Calculated properties

| crystal | symmetry | system | method | remark | result |
|---|---|---|---|---|---|
| AsP2 | C2/m | - | r2SCAN+rVV10 | has imaginary modes | most imaginary phonon frequency -213 cm-1; upper limit of the phonon spectrum 510 cm-1 |
| B1 YN | - | - | DFT (r2SCAN) | - | avg. on-site spring constant k of Y 206 N/m; avg. on-site spring constant k of N 142 N/m |
| Pd3Ag2S(100) surface | P4132 | outermost layer PdAg, subsurface PdS | DFT (r2SCAN) | - | displacement of surface silver atoms away from the middle of the slab -0.32 Å; displacement of surface palladium atoms away from the middle of the slab -0.39 Å |
| Sr3Zn3Bi | P63/m | - | DFT (r2SCAN) | - | reflectance at 450 nm 48 %; reflectance at 550 nm 51 %; reflectance at 633 nm 55 %; reflectance at 650 nm 56 % |